Calculated properties

[r2SCAN+rVV10 with HSE06 band edges] CaCl2(100) (Pnnm)/BaO2(110) (I4/mmm) heterojunction: VBO (CaCl2 relative to BaO2) = -2.56 eV, CBO (CaCl2 relative to BaO2) = 0.623 eV
[DFT-r2SCAN] rhombohedral perovskite LaAlO3: centroid of the La-projected phonon DOS = 137 1/cm, centroid of the Al-projected phonon DOS = 429 1/cm, centroid of the O-projected phonon DOS = 435 1/cm
[r2SCAN+rVV10] gallium aluminum antimonide (Ga4AlSb5) (R3m), neutral antimony vacancy, Wyckoff position 3a at (0, 0, 0.65), Sb-rich limit (remark: ends as Ga on Sb's site beside a vacancy of Ga): formation energy without structural relaxation = 3.97 eV
[r2SCAN+rVV10] LaMgSb2 (P4/nmm): enthalpy of formation = -0.92 eV per atom
[DFT-r2SCAN] silver palladium fluoride (AgPdF5) (Immm): net magnetization = 0.05 Bohr magnetons per atom
[r2SCAN+rVV10] RbK2SbCl6 (R3): number of electrons in occupied 5p states per Sb atom = 1.9, number of electrons in occupied 3p states per Cl atom = 5.6, mean energy of the filled chlorine 3p states measured from the valence band edge = -1.94 eV
[r2SCAN+SOC] barium zinc zirconium nitride (BaZnZr2N4) (Cmcm), electrons as charge carriers (remark: The undoped crystal's own electrons and holes change the coefficient by 10 μV/K or more up to 10¹⁸ per cm³ at 900 K, and the second set's often at heavier doping and lower temperature too. Those values hang on the gap, and on giving electrons and holes the same relaxation time. r2SCAN usually makes a gap too narrow. HSE06 gives these bands a gap of 1.49 eV): S at carrier concentration 1e+18 cm⁻³ and T = 900 K = -465 uV/K, S at carrier concentration 1e+19 cm⁻³ and T = 900 K = -377 uV/K, S at carrier concentration 1e+20 cm⁻³ and T = 900 K = -192 uV/K, S at carrier concentration 1e+21 cm⁻³ and T = 900 K = -68 uV/K
[HSE06+SOC] orthorhombic Bi2SiO5 (Cmc21), electrons as charge carriers: S at carrier concentration 1e+18 cm⁻³ and T = 900 K = -610 uV/K, S at carrier concentration 1e+19 cm⁻³ and T = 900 K = -412 uV/K, S at carrier concentration 1e+20 cm⁻³ and T = 900 K = -218 uV/K, S at carrier concentration 1e+21 cm⁻³ and T = 900 K = -52 uV/K
[RPBE] LaB4 (P4/mbm): enthalpy of formation = -0.56 eV per atom
[DFT-r2SCAN] Au-Zn-Ga compound Au3ZnGa (P21/m): reflectivity (450 nm) = 74 %, reflectivity (550 nm) = 77 %, reflectivity (633 nm) = 78 %, reflectivity (650 nm) = 78 %
[r2SCAN+rVV10 with HSE06 band edges] Bi(01-12)–HfS2 monolayer interface (remark: this method failed a lab check: a barrier's change between two contacts, against spectra): n-SBH = 0.264 eV, p-SBH = 1.789 eV
[DFT (LDA)] molybdenum gallium germanide (Mo8Ga40Ge) (R-3), neutral gallium vacancy (site 7 of 8), cell size N_atoms = 49: calculated highest occupied to lowest unoccupied eigenvalue gap = 0.000 eV
[DFT-HSE06] mercury beryllium selenide (Hg4BeSe5) (I-4), lithium dopant on a beryllium site (remark: further charges may be stable): (1+/1-) level relative to the valence band maximum = 0.06 eV, (1+/1-) level's depth below the conduction band minimum = 0.56 eV
[DFT-r2SCAN] RbPuO(AsO4) (C2/c): energy above the hull (EAH) = 27 meV per atom, E_coh = 4.99 eV per atom, mass density = 5.97 g/cc, formation enthalpy with spin-orbit coupling = -2.370 eV per atom
[r2SCAN+rVV10 with HSE06 band edges] Pm-3m LaZn(110) on P4mm PbTiO3(100) (remark: this method failed a lab check: a barrier's change between two metals on one substrate): n-SBH = 0.208 eV, p-SBH = 2.65 eV
[DFT-r2SCAN] Li5IrZn2 (R-3m): bulk modulus B_0 = 41 GPa
[DFT-HSE06] WO2(SeO3) (Cc): ion-clamped dielectric constant = 4.10, index of refraction = 2.02, birefringence δ = 0.283, reflectance R (hν < E_g) = 0.115, electronic polarizability volume = 11.8 Å³ per formula unit
[DFT-r2SCAN] Hg-1212 (Ba2CaCu2HgO6): B/G ratio = 2.60, longitudinal sound velocity = 4.55 km/s, transverse wave speed c_T = 2.29 km/s, mean acoustic wave velocity = 2.57 km/s, Debye temperature = 304 K, minimum lattice thermal conductivity κ_min = 0.80 W/m-K
[r2SCAN+U] CaMgVF6 (P-31c): bulk modulus B_0 = 81 GPa
[r2SCAN+U] barium vanadium oxide (Ba2V5O9) (P4/mmm): elastic constant C11 = 345 GPa, elastic constant C12 = 84.9 GPa, elastic constant C13 = 81.3 GPa, elastic constant C33 = 292 GPa, elastic constant C44 = 97.0 GPa, elastic constant C66 = 113 GPa
[DFT-HSE06] barium iron hafnium oxide (Ba4Fe2Hf2O11) (P4/mmm): calculated band gap = 2.98 eV
[DFT-r2SCAN] silver palladium fluoride (Ag2PdF4) (I4/mmm): minimum palladium–fluorine bond distance d_min = 1.97 angstrom, minimum silver–fluorine bond distance d_min = 2.58 angstrom
[DFT-HSE06] WAlO4 (C2/m), Be substituting for Al, 1 in 6 (remark: doubtful: it includes the strain energy of another functional's geometry): ΔE_sub = 3.33 eV
[DFT-r2SCAN] Y2InAlC (P4/mmm): reflectivity (450 nm) = 56 %, reflectivity (550 nm) = 54 %, reflectivity (633 nm) = 58 %, reflectivity (650 nm) = 57 %